Computed values

Q: What does r²SCAN give for LaZn₃Ga₂ (C2/m, no. 12)?
A: The unit cell volume is 453.4 Å³ and the number of atoms in the cell is 24.

Q: What does r²SCAN+rVV10 give for Y₂SbTeCl (R3m, no. 160)?
A: The unit-cell volume (hexagonal axes, 15 atoms) is 462.6 Å³.

Task: estimate the PBE+D4 result for CaCdAsI (Pmm2, no. 25).
Answer: cell volume V (4 atoms) 151.1 Å³ and volume per atom 37.77 Å³

Q: What does r²SCAN give for Cd₃Zn₂TeSe₄ (Imm2, no. 44)?
A: The volume of the unit cell is 545.6 Å³ and the number of atoms in the cell is 20.

Q: What does MACE-MPA-0 (machine-learned potential) give for MgZnMo₂N₄ (P3̄m1, no. 164)?
A: The unit-cell volume (8 atoms) is 80.37 Å³.

Q: What does PET-MAD-S 1.6 (machine-learned potential) give for Ta₆O (C2/m, no. 12)?
A: The unit-cell volume (28 atoms) is 456.4 Å³ and the volume per atom is 16.30 Å³.

Task: estimate the r²SCAN result for Cd₄Hg₂SeSTe₄ (C2, no. 5).
Answer: unit cell volume 781.7 Å³ and number of formula units Z 2

Q: What does PW91 give for HfZr₃O₈ (P4̄m2, no. 115)?
A: The unit-cell volume is 137.3 Å³, the number of atoms in the cell is 12 and the volume per atom is 11.44 Å³.

Task: estimate the MACE-MPA-0 (machine-learned potential) result for MgAl2SnO6 (R3).
Answer: unit cell volume (hexagonal axes) 302.3 Å³, number of atoms in the cell 30 and volume per atom 10.08 Å³

Task: estimate the B3PW91 result for AlO (I4/mmm, no. 139).
Answer: unit-cell volume (8 atoms) 102.1 Å³

Task: estimate the GGA-PBEsol result for Hf₂O (Pnnm, no. 58).
Answer: conventional cell volume 89.69 Å³ and number of atoms in the cell 6

Task: estimate the r²SCAN result for LaTaCuSi (Cmcm, no. 63).
Answer: cell volume V (Z = 4) 326.2 Å³ and volume per atom 20.39 Å³

Task: estimate the r²SCAN result for TaMnFe₄ (F4̄3m, no. 216).
Answer: cell volume V (Z = 4) 311.8 Å³ and volume per atom 12.99 Å³

Q: What does r²SCAN give for AuCu (Pm3̄m, no. 221)?
A: The unit cell volume is 29.00 Å³ and the number of formula units Z is 1.

Q: What does r²SCAN+rVV10 give for KPuGeSe₄ (P2₁, no. 4)?
A: The volume of the conventional unit cell (Z = 2) is 401.7 Å³.

Task: estimate the r²SCAN result for Nb₂BeGe (P2₁/m, no. 11).
Answer: cell volume V 117.7 Å³, number of formula units Z 2 and volume per atom 14.71 Å³

Q: What does r²SCAN give for Zr₂PtSi₂Ge (Pmn2₁, no. 31)?
A: The volume of the conventional unit cell (12 atoms) is 200.6 Å³.

Task: estimate the SCAN result for NbVO₅ (P4/n, no. 85).
Answer: conventional cell volume (14 atoms) 182.7 Å³

Task: estimate the r²SCAN+rVV10 result for Ba₂GaSnAs (P2₁/m, no. 11).
Answer: unit cell volume 353.9 Å³ and number of formula units Z 2

Q: What does r²SCAN give for SiGe (Pmna, no. 53)?
A: The conventional cell volume (8 atoms) is 171.8 Å³.

Q: What does PET-OMat-S+D3(BJ) (machine-learned potential) give for CdSnO₂ (P4mm, no. 99)?
A: The unit-cell volume (Z = 1) is 66.32 Å³.

Q: What does r²SCAN+rVV10 give for PdTeSe (P3m1, no. 156)?
A: The unit cell volume is 65.94 Å³ and the number of atoms in the cell is 3.

Task: estimate the PET-OMat-S (machine-learned potential) result for LaZrTaO6 (P312).
Answer: volume of the conventional unit cell (Z = 1) 131.9 Å³

Q: What does r²SCAN give for Ca₂ZnWN₄ (P2₁/m, no. 11)?
A: The cell volume V (16 atoms) is 215.8 Å³.

Q: What does PET-OMat-S (machine-learned potential) give for double perovskite Ba₂MgMoO₆?
A: The unit-cell volume is 548.6 Å³ and the number of atoms in the cell is 40.

Task: estimate the r²SCAN result for CoCu7Ga8Al8 (F-43m).
Answer: unit cell volume 1488 Å³ and number of atoms in the cell 96

Q: What does GGA-PBE give for NiPtTe₂ (P3̄m1, no. 164)?
A: The volume of the conventional unit cell is 81.77 Å³ and the number of formula units Z is 1.

Q: What does r²SCAN+rVV10 give for SrIn₂SnBr₆ (R3, no. 146)?
A: The unit-cell volume (hexagonal axes, 30 atoms) is 1084 Å³.

Q: What does r²SCAN+rVV10 give for SnSiP₂ (Cm, no. 8)?
A: The volume of the unit cell (24 atoms) is 566.4 Å³.

Task: estimate the HSE result for Zr₃AgAl₃Si₂ (P6̄2m, no. 189).
Answer: unit cell volume 155.5 Å³, number of formula units Z 1 and volume per atom 17.27 Å³

Task: estimate the r²SCAN+D4 result for Au (Cmcm, no. 63).
Answer: conventional cell volume (24 atoms) 419.8 Å³

Task: estimate the Stillinger-Weber (force field) result for Cd₁₀SeSTe₈ (Cm, no. 8).
Answer: volume of the conventional unit cell 1293 Å³, number of formula units Z 2 and volume per atom 32.33 Å³